Computed values

1. BaIn2Al2 in I4/mmm: DFT (r2SCAN) number of electrons in occupied 3p states per Al atom 2.4, mean energy of the filled aluminum 3p states measured from the Fermi level -2.82 eV
2. Ba2SiP4 in I-42d: diffusion Monte Carlo on cohesion (with LDA's fixed nodes, against r²SCAN) cohesive energy correction ΔE_coh from diffusion quantum Monte Carlo -0.09 eV per atom